Simulation summary

Within SevenNet-l3i5 (machine-learned potential), TaNiAl6 (space group C2) (remark: doubtful: it relaxed to a cell whose proportions differ from the given one's by over 8%) is found to have a formation energy from the elements of -0.29 eV atom⁻¹.
tetragonal FeCoSi4 (space group I422) was studied in PET-OMat-S (machine-learned potential), where its elastic stiffness c44 equals 85.37 GPa, its ω_max(Γ) of the simulation cell equals 410.9 cm-1, its ν_H equals 0.277, its longitudinal sound velocity v_l (polycrystalline) equals 7.494 km s⁻¹, its v_t (polycrystal) equals 4.165 km s⁻¹ and its Debye temperature (elastic) equals 598.8 K.
Within DFT-PBEsol, CdCu2ZnO4 (space group Cmmm) is found to have a V/N of 10.3 A^3/atom.
tetragonal Ta4GeSi (space group I422) was studied in DFT-r2SCAN, where its phonon-limited in-plane resistivity ρ_ab at 300 K equals 52.61 micro-ohm cm, its phonon-limited electrical resistivity ρ_c at 300 K equals 34.00 micro-ohm cm, its λ equals 0.491 and its electronic mean free path at T = 300 K equals 4.071 nm.
Within DFT-r2SCAN, tetragonal Hf5N4 (space group I4/m) (non-spin-polarized) is found to have a V/N of 12.8 A^3/atom.
Within HSE06 + spin-orbit coupling, holes in Bi3InS6 (space group R3m) is found to have a Seebeck coefficient α for a doping density of 1e+19/cm³ at 900 K of 441 μV K⁻¹, a Seebeck coefficient α for a doping density of 1e+20/cm³ at 900 K of 262 μV K⁻¹ and a Seebeck coefficient α for a doping density of 1e+21/cm³ at 900 K of 143 μV K⁻¹.
Mg on top of HfO2 was studied in r²SCAN with HSE06 band edges (remark: a learned potential made the glass; doubtful), where its Φ_Bp equals 4.64 eV.
Within DFT-HSE06, AuCuSb2 (space group Amm2) (remark: doubtful: it includes the strain energy of another functional's geometry) is found to have a formation energy from the elements of 0.02 eV atom⁻¹.